{"formula": "Cu6Zn2Al", "sg": "Immm, No. 71", "xc": "r²SCAN, harmonic, at constant volume", "harmonic heat capacity at 298 K by r2SCAN [J/(mol K)]": 211.5}